Pt2Co3Rh5Ni6 (Fmm2) | GGA-PBEsol (remark: another spin order may be lower) | magnetic moment: 11.75 μB/formula unit